DFT results

PdPt2CoNi in P4mm by GGA-PBEsol (remark: another spin order may be lower) => net moment 3.57 μB per formula unit
RaBa3N in Cmcm by r²SCAN => net moment 0.00 μB per formula unit
Cu₂Ge₂Te₃ in Imm2 by r²SCAN+rVV10 => net moment 0.00 μB per formula unit
Y₂TiMnGa₂B in Cm by DFT-LDA (remark: another spin order may be lower) => net moment 2.05 μB per formula unit
FePtCo₁₄ in Amm2 by HISS (remark: another spin order may be lower) => net moment 30.2 μB per formula unit
Co₃Pd₂Ge₃ in P3m1 by HSE (remark: another spin order may be lower) => net moment 4.97 μB per formula unit
CoO₂ in Pnnm by r²SCAN => net moment 1.00 μB per formula unit
RbMnPbF₇ in Cmcm by r²SCAN => net moment 0.00 μB per formula unit